When Mo3VSe3Te5 in No. 156 is calculated with r²SCAN+rVV10 (remark: another spin order may be lower), the net magnetic moment is 1.00 μB/formula unit.